Computed values

formula  symmetry  theory  result
cubic CsPbBr₃  Pm3̄m, #221  GGA-PBEsol  cell volume V (5 atoms) 203.2 Å³
AgHfNbO5  C2/c  HSE  cell volume (Z = 4) 502.1 Å³